DFT-HSE06 gives Ga on Ta's site in amorphous Ta2O5 (remark: this method failed its lab check; a learned potential made the glass; the carrier often lies away from the defect; often metastable) a standard deviation of the (-3/-4) charge transition level above the VBM across sites of 0.49 eV.